Computed values

* Cu2P [Fm-3m]: linear response in r2SCAN electron-phonon coupling λ 0.30
* SrAg2Tl [Pmma]: linear response in PBEsol electron-phonon coupling λ 0.36
* ZrGeSb [#129]: linear response in PBEsol electron-phonon coupling λ 0.31
* Ta4RuP [P4/mcc]: linear response in PBEsol electron-phonon coupling λ 1.57
* RuCu<sub>2</sub>Be<sub>3</sub> [#164]: linear response in PBEsol electron-phonon coupling λ 0.52
* LaDyAl<sub>4</sub> [#216]: linear response in PBEsol electron-phonon coupling λ 0.96
* Li2CuAl [F-43m]: linear response in PBEsol electron-phonon coupling λ 0.34
* Ti<sub>2</sub>CuN [#194]: linear response in r2SCAN electron-phonon coupling λ 0.37
* Na<sub>2</sub>PdH<sub>5</sub> [#123]: linear response in PBEsol electron-phonon coupling λ 0.18
* PdH [#186]: linear response in PBEsol electron-phonon coupling λ 0.60
* cubic Laves phase LaAl2 [Fd-3m]: linear response in r2SCAN electron-phonon coupling λ 0.63
* CaRu<sub>2</sub>P<sub>2</sub> [#139]: linear response in PBEsol electron-phonon coupling λ 0.25